Simulation summary

optB88-vdW gives Nb2VAu2 (I4/mmm, No. 139) a density of states N(E) averaged over approximately EF ± 0.2 eV of 0.779 states/eV per atom. DFT-r2SCAN predicts that Ca3Au3Zn (C2/m) has a ρλ along the worst axis of 27.9 ×10⁻¹⁶ Ω m².